{"compound": "Sc2HfInC", "space_group": "P4/mmm", "method": "MACE-MPA-0 (machine-learned potential)", "mean atomic volume [Å^3/atom]": 18.5}
{"compound": "orthorhombic WTa", "space_group": "Cmm2", "method": "TPSS", "calculated bandgap energy [eV]": 0.00}
{"compound": "tetragonal HfZr₂Ni₄Bi₂Sb₂", "space_group": "I4̄2m", "method": "r²SCAN", "average net Bader charge per Hf atom [e]": 1.61, "average net Bader charge per Zr atom [e]": 1.53, "average net Bader charge per Ni atom [e]": -0.73, "average net Bader charge per Bi atom [e]": -0.38, "average net Bader charge per Sb atom [e]": -0.49}
{"compound": "monoclinic Pt₂Pd₅", "space_group": "C2/m", "system": "neutral Pd vacancy (next to 6 Pd and 6 Pt), supercell of 28 atoms, under palladium-rich conditions", "method": "HSE06", "remark": "doubtful: it includes the strain energy of another functional's geometry", "E_f [eV]": 1.11}
{"compound": "tetragonal Sc₄SnGe₂", "space_group": "I4̄2d", "method": "r²SCAN", "volume-normalized absorption cross section of a small nanosphere in water (400–700 nm) [μm²/μm³]": 15, "volume-normalized absorption cross section of a small nanosphere in water (700–1350 nm) [μm²/μm³]": 4.8}
{"compound": "orthorhombic erbium cobaltate", "method": "r2SCAN+U", "Er 5d orbital occupancy per atom": 1.2, "Er 5d-band center vs. VBM (occupied states) [eV]": -3.23, "Co 3d orbital occupancy per atom": 7.2, "Co 3d-band center vs. VBM (occupied states) [eV]": -2.18, "O 2p orbital occupancy per atom": 5.0, "O 2p-band center vs. VBM (occupied states) [eV]": -2.68}
{"compound": "tetragonal ordered CaAu₂Ga₀.₅Al₁.₅", "space_group": "P4̄m2", "method": "r²SCAN", "interband contribution to ε_2 at 3 eV": 5.2, "interband contribution to ε_2 at 5 eV": 5.3}
{"compound": "monoclinic Ca₂GaSn", "space_group": "P2₁/m", "method": "r²SCAN", "bare plasma frequency ω_pl [eV]": 2.61, "root-mean-square Fermi velocity [×10⁵ m/s]": 4.48, "figure of merit ρ_0λ [×10⁻¹⁶ Ω m²]": 34.7, "min. plasma freq. [eV]": 1.47, "maximum Drude plasma frequency [eV]": 3.51, "electrical resistivity times electron mean free path (ρ·λ) for transport along the best axis [×10⁻¹⁶ Ω m²]": 21.1}